Simulation summary

compound & space group & theory & remark & result \\
\hline
Th(OH)$_{2}$F$_{2}$ & P4$_{2}$/mbc, No. 135 & r2SCAN meta-GGA & - & volume of the conventional unit cell 378.6 Å³; number of atoms in the cell 28; volume per atom 13.52 Å³ \\
WInOCl$_{4}$ & C2/m, No. 12 & r²SCAN+rVV10 & - & volume of the unit cell (Z = 2) 314.2 Å³ \\
Nb$_{2}$V$_{3}$Mo$_{2}$ & R$\bar{3}$m, No. 166 & r2SCAN meta-GGA & - & cell volume (hexagonal axes) 321.3 Å³; number of formula units Z 3 \\
ZnSb$_{2}$ & P4$_{3}$2$_{1}$2, No. 96 & r2SCAN meta-GGA & - & volume of the unit cell (24 atoms) 748.1 Å³; volume per atom 31.17 Å³ \\
InAlB$_{2}$P$_{4}$ & P3m1, No. 156 & PET-MAD-S 1.6 (machine-learned potential) & - & conventional cell volume 135.5 Å³; number of formula units Z 1 \\
CsPbTeF$_{7}$ & Pmn2$_{1}$, No. 31 & r2SCAN meta-GGA & - & volume of the unit cell 387.2 Å³; number of atoms in the cell 20 \\
Mg$_{6}$Zn$_{2}$Te$_{7}$Se & Imm2, No. 44 & r2SCAN meta-GGA & - & cell volume V 826.8 Å³; number of formula units Z 2 \\
TaAg$_{2}$Cu$_{3}$ & P4mm, No. 99 & HSE06 hybrid DFT & - & volume of the conventional unit cell (Z = 1) 89.20 Å³ \\
LuBa$_{2}$Cu$_{3}$O$_{6}$ & P4/mmm, No. 123 & DFT (PBE) & - & unit-cell volume 180.9 Å³; number of formula units Z 1 \\
La$_{3}$C$_{2}$I$_{3}$ & C222$_{1}$, No. 20 & r²SCAN+rVV10 & - & volume of the conventional unit cell (Z = 16) 3794 Å³ \\
AlSe & P6$_{3}$/mmc, No. 194 & HSE06+D3 & - & cell volume (8 atoms) 191.0 Å³; volume per atom 23.87 Å³ \\
LaPdScTe3 & P21/m & r²SCAN+rVV10 & - & volume of the conventional unit cell 325.1 Å³; number of atoms in the cell 12 \\
Mn$_{2}$OsSi & Pmmm, No. 47 & DFT (PBEsol) & doubtful & unit cell volume (4 atoms) 47.76 Å³ \\
NaFe$_{2}$OF$_{5}$ & Imm2, No. 44 & r²SCAN+U & - & unit cell volume 226.8 Å³; number of formula units Z 2 \\
RhPtCu$_{2}$ & P4/mmm, No. 123 & DFT (PBEsol) & - & unit cell volume 51.55 Å³; number of atoms in the cell 4 \\
L10 AuAg & P4/mmm, No. 123 & WC & - & cell volume V 33.77 Å³; number of formula units Z 1 \\
Bi$_{2}$AsSe & C2/m, No. 12 & r2SCAN meta-GGA & - & conventional cell volume (8 atoms) 220.4 Å³ \\
CrAs2 & P63/mmc & SOGGA11 & - & unit-cell volume 104.7 Å³; number of atoms in the cell 6 \\
WTi$_{2}$Se$_{6}$ & P$\bar{3}$1m, No. 162 & r2SCAN meta-GGA & - & volume of the conventional unit cell 195.2 Å³; number of atoms in the cell 9; volume per atom 21.69 Å³ \\
In$_{6}$AsP$_{2}$Sb$_{3}$ & C2/m, No. 12 & HSE06 hybrid DFT & - & unit cell volume 590.0 Å³; number of atoms in the cell 24; volume per atom 24.58 Å³ \\
wolframite-type ScTaO4 & P2/c & r2SCAN meta-GGA & - & volume of the unit cell (12 atoms) 140.7 Å³; volume per atom 11.73 Å³ \\
Rh4Co & I4/m & r2SCAN meta-GGA & - & unit cell volume 133.3 Å³; number of atoms in the cell 10 \\
TaWSSe$_{3}$ & P3m1, No. 156 & PBE+D3(BJ) & - & volume of the unit cell 119.4 Å³; number of atoms in the cell 6 \\
L12 TaRh$_{3}$ & - & DFT-LDA & - & unit-cell volume (Z = 1) 55.95 Å³ \\
CoWTeO$_{6}$ & P2$_{1}$2$_{1}$2, No. 18 & r²SCAN+U+rVV10 & - & volume of the conventional unit cell 230.4 Å³; number of atoms in the cell 18 \\
monoclinic As$_{2}$S$_{3}$ & - & r2SCAN meta-GGA & - & conventional cell volume 514.2 Å³; number of formula units Z 4 \\
YZnSn & P63/mmc & r2SCAN meta-GGA & - & unit cell volume 135.1 Å³; number of formula units Z 2; volume per atom 22.52 Å³ \\
VSi$_{3}$C$_{4}$ & P3m1, No. 156 & GFN1-xTB (tight binding) & - & unit-cell volume (16 atoms) 177.6 Å³; volume per atom 11.10 Å³ \\
Ti3Mo3C5 & Cm & AM05 & - & conventional cell volume 238.2 Å³; number of formula units Z 2 \\
TiV$_{5}$ & P2/m, No. 10 & DFT (PBEsol) & - & volume of the conventional unit cell 81.05 Å³; number of atoms in the cell 6; volume per atom 13.51 Å³ \\
Ti$_{2}$AsF & Pc, No. 7 & r²SCAN+rVV10 & - & cell volume 729.6 Å³; number of formula units Z 12; volume per atom 15.20 Å³ \\
Rb2V8O17 & C2/m & PBE+U & - & unit cell volume 739.3 Å³; number of formula units Z 2 \\